Simulation summary

Calculations on Sc2Pd4CuSn in R-3m, #166 with r2SCAN meta-GGA yield an electron occupation of the 5s subshell per tin atom of 1.4, a Sn 5s-band center vs. EF (occupied states) of -8.06 eV, an electron occupation of the 5p subshell per tin atom of 3.1 and a Sn 5p-band center vs. EF (occupied states) of -3.30 eV. With r2SCAN meta-GGA, we obtain for cesium nickel hexacyanoferrate(II) in Fm-3m, #225 an electron occupation of the 5p subshell per cesium atom of 6.0, an occupied Cs 5p band center relative to the valence band maximum of -7.70 eV, an electron occupation of the 3d subshell per nickel atom of 8.2, an occupied Ni 3d band center relative to the valence band maximum of -1.87 eV, an electron occupation of the 3d subshell per iron atom of 6.8 and an occupied Fe 3d band center relative to the valence band maximum of -1.45 eV. Calculations on CaFe3Al9 in C2/m, #12 with r2SCAN meta-GGA yield an electron occupation of the 3d subshell per iron atom of 7.0, a Fe 3d-band center vs. EF (occupied states) of -2.20 eV, an electron occupation of the 3p subshell per aluminum atom of 2.3 and an Al 3p-band center vs. EF (occupied states) of -3.84 eV. Calculations on ordered Hg0.5Cd0.5Te in I-42d, #122 with r2SCAN+rVV10 yield an electron occupation of the 5p subshell per tellurium atom of 5.0 and an occupied Te 5p band center relative to the valence band maximum of -2.22 eV. With r2SCAN meta-GGA, we obtain for Pt2ZrGa in Cmcm, #63 an electron occupation of the 4p subshell per gallium atom of 2.4 and a Ga 4p-band center vs. EF (occupied states) of -4.09 eV. Calculations on MgIn2HfO6 in R3 with r2SCAN meta-GGA yield an electron occupation of the 5s subshell per indium atom of 0.5, an occupied In 5s band center relative to the valence band maximum of -4.54 eV, an electron occupation of the 5p subshell per indium atom of 0.7, an occupied In 5p band center relative to the valence band maximum of -2.81 eV, an electron occupation of the 5d subshell per hafnium atom of 1.7 and an occupied Hf 5d band center relative to the valence band maximum of -2.93 eV. With r2SCAN meta-GGA, we obtain for SrAg5In in I-4m2 an electron occupation of the 4d subshell per silver atom of 9.9, an Ag 4d-band center vs. EF (occupied states) of -4.98 eV, an electron occupation of the 5s subshell per indium atom of 1.4, an In 5s-band center vs. EF (occupied states) of -5.98 eV, an electron occupation of the 5p subshell per indium atom of 2.8 and an In 5p-band center vs. EF (occupied states) of -2.93 eV. With r2SCAN meta-GGA, we obtain for TiPtGa2 in P4/mmm, #123 an electron occupation of the 4p subshell per gallium atom of 2.3 and a Ga 4p-band center vs. EF (occupied states) of -4.13 eV. With r2SCAN meta-GGA, we obtain for Rh3Bi2As in Cmc21, #36 an electron occupation of the 4d subshell per rhodium atom of 8.4, a Rh 4d-band center vs. EF (occupied states) of -2.58 eV, an electron occupation of the 6s subshell per bismuth atom of 1.8, a Bi 6s-band center vs. EF (occupied states) of -11.29 eV, an electron occupation of the 6p subshell per bismuth atom of 3.0 and a Bi 6p-band center vs. EF (occupied states) of -3.57 eV. With r2SCAN meta-GGA, we obtain for RbPa(BO3)2 in C2/c an electron occupation of the 2p subshell per boron atom of 1.0, an occupied B 2p band center relative to the valence band maximum of -3.89 eV, an electron occupation of the 2p subshell per oxygen atom of 4.8 and an occupied O 2p band center relative to the valence band maximum of -2.31 eV. Calculations on LaMnAl4 in Pmma, #51 with r2SCAN meta-GGA yield an electron occupation of the 3p subshell per aluminum atom of 2.1 and an Al 3p-band center vs. EF (occupied states) of -3.23 eV. Calculations on SrCoIO6 in P312 with r2SCAN meta-GGA yield an electron occupation of the 3d subshell per cobalt atom of 7.2, an occupied Co 3d band center relative to the valence band maximum of -1.44 eV, an electron occupation of the 5p subshell per iodine atom of 1.4, an occupied I 5p band center relative to the valence band maximum of -7.13 eV, an electron occupation of the 2p subshell per oxygen atom of 5.0 and an occupied O 2p band center relative to the valence band maximum of -3.52 eV.